- BaFe₂O₄ [#182]: r2SCAN AFM–PM transition temperature TN 1070 K, mean-field transition temperature TMF 1670 K, paramagnetic Curie–Weiss temperature -1540 K, magnon energy bandwidth 192 meV, speed of the fastest magnons 60 km/s [experiment: BaFe2O4 (orthorhombic, Cmc21): Néel temperature = 880 K]
- SrNi₂Pt₃ [#191]: r2SCAN AFM–PM transition temperature TN 94 K, magnon energy bandwidth 124 meV
- NiAu₂GaO₆ [#15]: r2SCAN+U AFM–PM transition temperature TN 26 K, mean-field transition temperature TMF 43 K, paramagnetic Curie–Weiss temperature -16 K, magnon energy bandwidth 29 meV, speed of the fastest magnons 9.3 km/s, smallest spin wave velocity 4.7 km/s
- MnS₃O₉ [#9]: r2SCAN+U AFM–PM transition temperature TN 5.0 K, mean-field transition temperature TMF 7.2 K, paramagnetic Curie–Weiss temperature -7.3 K, magnon energy bandwidth 0.75 meV, speed of the fastest magnons 0.42 km/s, smallest spin wave velocity 0.30 km/s
- Y₄MgAl₂ [#166]: r2SCAN AFM–PM transition temperature TN 40 K, mean-field transition temperature TMF 117 K, paramagnetic Curie–Weiss temperature 114 K
- La₂ZnCoO₆ [#148]: r2SCAN+U AFM–PM transition temperature TN 4.2 K, mean-field transition temperature TMF 6.8 K, paramagnetic Curie–Weiss temperature -18 K, magnon energy bandwidth 6.4 meV, speed of the fastest magnons 4.2 km/s, smallest spin wave velocity 1.3 km/s
- MnSi(BO₃)₂ [#148]: r2SCAN+U AFM–PM transition temperature TN 0.66 K, mean-field transition temperature TMF 1.5 K, paramagnetic Curie–Weiss temperature -4.3 K, magnon energy bandwidth 0.28 meV, speed of the fastest magnons 0.16 km/s, smallest spin wave velocity 0.03 km/s
- La₂MgCrO₆ [#12]: r2SCAN+U AFM–PM transition temperature TN 13 K, mean-field transition temperature TMF 16 K, paramagnetic Curie–Weiss temperature -8.3 K, magnon energy bandwidth 5.2 meV, speed of the fastest magnons 2.1 km/s, smallest spin wave velocity 1.3 km/s
- Mg₁₄FeVO₁₆ [#47]: r2SCAN AFM–PM transition temperature TN 116 K, mean-field transition temperature TMF 283 K, paramagnetic Curie–Weiss temperature -265 K, magnon energy bandwidth 55 meV, speed of the fastest magnons 21 km/s
- LaMn₃Ga₄O₁₂ [#204]: r2SCAN+U AFM–PM transition temperature TN 22 K, mean-field transition temperature TMF 46 K, paramagnetic Curie–Weiss temperature -73 K, magnon energy bandwidth 6.2 meV, speed of the fastest magnons 1.7 km/s
- V₂AuSn [#139]: r2SCAN AFM–PM transition temperature TN 1390 K, mean-field transition temperature TMF 1950 K, paramagnetic Curie–Weiss temperature -2110 K, magnon energy bandwidth 490 meV, speed of the fastest magnons 170 km/s, smallest spin wave velocity 110 km/s
- NaGdTiO4 [Pbcm]: r2SCAN AFM–PM transition temperature TN 2.8 K, mean-field transition temperature TMF 6.5 K, paramagnetic Curie–Weiss temperature -14 K, magnon energy bandwidth 0.71 meV, speed of the fastest magnons 0.28 km/s
- RbAgMnSe2 [Cmme]: r2SCAN AFM–PM transition temperature TN 202 K, mean-field transition temperature TMF 855 K, paramagnetic Curie–Weiss temperature -899 K, magnon energy bandwidth 91 meV, speed of the fastest magnons 42 km/s, smallest spin wave velocity 11 km/s
- KTl₂OsBr₈ [#10]: r2SCAN+rVV10 AFM–PM transition temperature TN 122 K, mean-field transition temperature TMF 298 K, paramagnetic Curie–Weiss temperature -298 K, magnon energy bandwidth 62 meV, speed of the fastest magnons 60 km/s
- Sr2Ag2NiO2Se2 [I4/mmm]: r2SCAN AFM–PM transition temperature TN 185 K, mean-field transition temperature TMF 443 K, paramagnetic Curie–Weiss temperature -391 K, magnon energy bandwidth 136 meV, speed of the fastest magnons 57 km/s
- Sc₂AlCrO₆ [#146]: r2SCAN+U AFM–PM transition temperature TN 1.5 K, mean-field transition temperature TMF 2.0 K, paramagnetic Curie–Weiss temperature -2.1 K, magnon energy bandwidth 0.35 meV, speed of the fastest magnons 0.24 km/s, smallest spin wave velocity 0.13 km/s